Computed values

formula	space group	functional	remark	result
amorphous La$_{0.83}$Zr$_{0.17}$O$_x$	-	r²SCAN+rVV10	a learned potential made the glass	vibrational entropy at 300 K 3.09 k_B per atom; phonon zero-point energy 50.6 meV per atom
Ni$_{11}$In$_5$	P2/m, no. 10	r2SCAN meta-GGA	-	hull distance 98 meV per atom; cohesive energy (E$_{coh}$) 3.99 eV atom⁻¹; total density of states (TDOS) at E$_F$ 0.62 per eV per atom; bare electronic specific heat coefficient γ 23.4 mJ/(mol K²); theoretical density 9.54 g/cc
YMg$_3$Pd	P2$_1$/m, no. 11	r2SCAN meta-GGA	-	hull distance 28 meV per atom; cohesive energy (E$_{coh}$) 3.07 eV atom⁻¹; total density of states (TDOS) at E$_F$ 0.46 per eV per atom; bare electronic specific heat coefficient γ 5.40 mJ/(mol K²); theoretical density 3.99 g/cc
Hf$_2$ReRh	P4/mmm, no. 123	PBEsol+DMFT	-	Sommerfeld parameter γ 3.060 mJ/(mol K²)
Pd$_8$Te$_2$S	C2/m, no. 12	r2SCAN meta-GGA	-	hull distance 82 meV per atom; cohesive energy (E$_{coh}$) 3.87 eV atom⁻¹; total density of states (TDOS) at E$_F$ 0.48 per eV per atom; bare electronic specific heat coefficient γ 12.5 mJ/(mol K²); theoretical density 10.26 g/cc; formation energy per atom including spin-orbit coupling -0.202 eV atom⁻¹
Mo3Zn	Pm-3n	PBEsol+DMFT	-	Sommerfeld parameter γ 7.716 mJ/(mol K²)
Ba$_2$CoTiO$_6$	C2/m, no. 12	r²SCAN+U	-	C$_V$ at 50 K 41 J/(mol K); C$_V$ at 100 K 95 J/(mol K); C$_V$ at 200 K 166 J/(mol K); C$_V$ at 298 K 201 J/(mol K); C$_V$ at 600 K 235 J/(mol K); C$_V$ at 1000 K 244 J/(mol K)
YCu$_5$Ga$_2$	Immm, no. 71	r2SCAN meta-GGA	-	hull distance 94 meV per atom; cohesive energy (E$_{coh}$) 3.88 eV atom⁻¹; total density of states (TDOS) at E$_F$ 0.38 per eV per atom; bare electronic specific heat coefficient γ 7.28 mJ/(mol K²); theoretical density 7.49 g/cc